orthorhombic Rb2MnO3 [Cmcm, orthorhombic]
functional: r2SCAN+U
magnitude of CQ(Mn): 41.1 MHz
highest nuclear quadrupole resonance frequency of manganese: 12.2 MHz

Gd(OH)Se [P21/m]
functional: DFT-r2SCAN
magnitude of CQ(O): 6.80 MHz
highest nuclear quadrupole resonance frequency of oxygen: 2.04 MHz
Vzz(H): 4.04 ×10²¹ V/m²
quadrupole asymmetry parameter for hydrogen: 0.01
magnitude of CQ(H): 0.279 MHz
highest nuclear quadrupole resonance frequency of hydrogen: 0.210 MHz

monoclinic Ba2Sn2Sb2As [C2/m, monoclinic]
functional: r2SCAN+rVV10
magnitude of CQ(As): 199 MHz
highest nuclear quadrupole resonance frequency of arsenic: 99.6 MHz

orthorhombic MgGaF5 [P2_12_12_1, orthorhombic]
functional: DFT-r2SCAN
magnitude of CQ(Ga): 13.2 MHz
highest nuclear quadrupole resonance frequency of gallium: 7.54 MHz